Computed values

[PBEsol+DMFT] B2 RuTi, uniaxially strained by -1.5% along [111]: largest long-lived d-shell local moment in the paramagnetic state = 0.033 μ_B, max. d-shell μ_inst = 1.556 μ_B, QP mass enhancement = 1.115
[PBEsol+DMFT] Rh₈Fe₂TaZrMg₄ (I4/mmm): largest long-lived d-shell local moment in the paramagnetic state = 2.983 μ_B, max. d-shell μ_inst = 3.104 μ_B
[PBEsol+DMFT] epsilon-Fe: largest long-lived d-shell local moment in the paramagnetic state = 0.316 μ_B, max. d-shell μ_inst = 1.854 μ_B, QP mass enhancement = 1.545
[PBEsol+DMFT] Al₄RhLaSi₂ (P4/mmm): largest long-lived d-shell local moment in the paramagnetic state = 0.026 μ_B, max. d-shell μ_inst = 1.078 μ_B, QP mass enhancement = 1.003
[PBEsol+DMFT] Co₃FeY₂ (R-3m): largest long-lived d-shell local moment in the paramagnetic state = 1.639 μ_B, max. d-shell μ_inst = 2.263 μ_B
[PBEsol+DMFT] NiFeS (P-3m1): largest long-lived d-shell local moment in the paramagnetic state = 0.565 μ_B, max. d-shell μ_inst = 1.856 μ_B, QP mass enhancement = 1.673
[PBEsol+DMFT] Cu₂AsTe (P-6m2), constrained to the Pd₂AsTe lattice: largest long-lived d-shell local moment in the paramagnetic state = 0.004 μ_B, max. d-shell μ_inst = 0.389 μ_B, QP mass enhancement = 1.003
[PBEsol+DMFT] Zr₂Hf (P-62m), Nb-for-Zr substitution (Nb_Zr) (next to 6 Hf and 6 Zr), 1-in-24 replacement: largest long-lived d-shell local moment in the paramagnetic state = 0.184 μ_B, max. d-shell μ_inst = 1.799 μ_B
[PBEsol+DMFT] Al₂Co₂Ti (I4/mmm), at a pressure of 4 GPa: largest long-lived d-shell local moment in the paramagnetic state = 0.536 μ_B, max. d-shell μ_inst = 1.661 μ_B, QP mass enhancement = 1.835
[PBEsol+DMFT] CuRu₂Hf (P4/mmm), at a pressure of 4 GPa: largest long-lived d-shell local moment in the paramagnetic state = 0.220 μ_B, max. d-shell μ_inst = 1.516 μ_B, QP mass enhancement = 1.227
[PBEsol+DMFT] W₃VN₄ (Amm2): largest long-lived d-shell local moment in the paramagnetic state = 0.233 μ_B, max. d-shell μ_inst = 1.751 μ_B, QP mass enhancement = 1.124
[PBEsol+DMFT] VCo (Pm-3m): largest long-lived d-shell local moment in the paramagnetic state = 0.822 μ_B, max. d-shell μ_inst = 1.986 μ_B